Calculated properties

aluminum telluride (Cc), at 1 GPa
functional: PBEsol
remark: without LO-TO splitting
top zone-centre optical mode: 358 cm⁻¹

HgAgCl4 (P2_1/c)
functional: r2SCAN+rVV10
remark: without LO-TO splitting
top zone-centre optical mode: 333 cm⁻¹

AgSr2LiO4 (P4/mmm), +3% uniaxial strain along [001]
functional: AM05
remark: without LO-TO splitting
top zone-centre optical mode: 575 cm⁻¹

Sb2Se2Te (R-3m), -3% uniaxial strain along [11-20], other dimensions held
functional: r2SCAN+D3(BJ)
remark: without LO-TO splitting
top zone-centre optical mode: 204 cm⁻¹